First-principles data

RhPd5 intermetallic (No. 123) by r2SCAN+D3(BJ)-ATM → cell volume V 87.68 Å³, number of formula units Z 1, volume per atom 14.61 Å³
tetragonal CHN (I4mm) by r2SCAN+D3(BJ) (remark: doubtful: two programs disagree under rVV10) → unit cell volume 77.04 Å³, number of atoms in the cell 6, volume per atom 12.84 Å³
nickel silicide (NiSi) (No. 59) by DFT (PBEsol) → unit-cell volume (4 atoms) 45.42 Å³
tin zinc oxide (Sn2ZnO3) (No. 129) by rev-vdW-DF2 → unit-cell volume 207.7 Å³, number of formula units Z 2